At the r2SCAN level, GaTb3O6 [Cmc2_1, #36] (remark: 4f levels left out) shows a calculated energy gap of the non-polar reference of 2.33 eV.
At the r2SCAN level, ZnAgPS4 [Pna2_1, #33] shows a calculated energy gap of the non-polar reference of 0.43 eV.
At the r2SCAN level, ferroelectric RDP (RbH2PO4) shows a calculated energy gap of the non-polar reference of 6.20 eV.
According to r2SCAN, Sn3In4O12 [P1, #1] has a calculated energy gap of the non-polar reference of 0.95 eV.